Within PBE+D3, zincite (zinc oxide) is found to have a cell volume of 49.32 Å³ and a number of formula units Z of 2.
Within r2SCAN, ZnAg₂MgSr₂ (#72) is found to have a cell volume of 650.4 Å³ and a number of atoms in the cell of 24.
Within PBEsol, LiZnAs (P63/mmc) is found to have a cell volume (Z = 2) of 106.0 Å³ and a volume per atom of 17.66 Å³.
Sr3Sb2P (P-62m) was studied in PBEsol, where its cell volume equals 398.8 Å³, its number of atoms in the cell equals 12 and its volume per atom equals 33.23 Å³.
Within r2SCAN, Ni₃CuO₆ (#2) is found to have a cell volume (Z = 1) of 102.0 Å³.
WTiB₂ (#26) was studied in r2SCAN, where its cell volume equals 82.08 Å³ and its number of formula units Z equals 2.
IrCr₂ (#227) was studied in r2SCAN, where its cell volume (24 atoms) equals 291.6 Å³ and its volume per atom equals 12.15 Å³.
Within LDA, thallium gallium disulfide (TlGaS₂) (#140) is found to have a cell volume of 351.2 Å³, a number of formula units Z of 4 and a volume per atom of 21.95 Å³.
Hf₂ZrCN₂ (#5) was studied in PBE, where its cell volume (Z = 4) equals 292.4 Å³ and its volume per atom equals 12.18 Å³.
Within r2SCAN+SOC, V₄C₂AsSe (#187) is found to have a cell volume (Z = 1) of 95.76 Å³.
YSc2Al2N5 (C2/m) was studied in r2SCAN, where its cell volume equals 436.3 Å³ and its number of atoms in the cell equals 40.
LiLaYC3O9F (P3m1) was studied in LDA, where its cell volume (16 atoms) equals 168.9 Å³.
Within HSE06+D3(BJ), N2O (Pnma) is found to have a cell volume of 203.8 Å³ and a number of formula units Z of 4.
CdI2-type hafnium diselenide was studied in PET-OMAD-S+D3(BJ) (machine-learned potential), where its cell volume (3 atoms) equals 67.57 Å³.
Within r2SCAN, Pb2CdS3 (P-3m1) is found to have a cell volume of 146.3 Å³, a number of formula units Z of 1 and a volume per atom of 24.38 Å³.
CdCuS2 (R3m) was studied in PET-OMat-S (machine-learned potential), where its cell volume (hexagonal axes, 12 atoms) equals 258.1 Å³.